[r2SCAN] monoclinic La₆Sb₃Se₂S in C2/m, No. 12: unit-cell volume (24 atoms) = 758.7 Å³
[PBE] La2V2ZnGa8 in I4/mmm: volume of the conventional unit cell (26 atoms) = 515.6 Å³, volume per atom = 19.83 Å³
[r2SCAN+rVV10] Ba4AgAl in P4/mmm: cell volume = 262.9 Å³, number of formula units Z = 1
[LDA] rhombohedral SbGaS₃ in R3c, No. 161: unit cell volume (hexagonal axes, 30 atoms) = 629.9 Å³, volume per atom = 21.00 Å³
[PBEsol] orthorhombic HgCdPBr in Pmm2, No. 25: unit-cell volume = 116.7 Å³, number of atoms in the cell = 4, volume per atom = 29.17 Å³
[r2SCAN] rhombohedral ordered W₀.₅Mo₀.₅O₃ in R3, No. 146: unit cell volume (hexagonal axes, 24 atoms) = 323.0 Å³
[HSE06+D3] Sn3Ge2S2Se8 in Cm: unit-cell volume = 742.2 Å³, number of atoms in the cell = 30
[PET-OMat-S (machine-learned potential)] triclinic Al₃B₃N₃P₂As in P1, No. 1: cell volume (Z = 2) = 289.3 Å³
[PBEsol] L12 FeNi₃ in Pm-3m, No. 221: unit cell volume (4 atoms) = 42.41 Å³
[BEEF-vdW] Sc8B2N2Se3S in C2/m: conventional cell volume = 527.0 Å³, number of formula units Z = 2
[PET-MAD-S 1.6 (machine-learned potential)] trigonal GaAlP₂ in P3m1, No. 156: volume of the conventional unit cell = 163.4 Å³, number of formula units Z = 2
[HSE06] cubic HgSiO₂ in Fd-3m, No. 227: cell volume V (Z = 8) = 437.4 Å³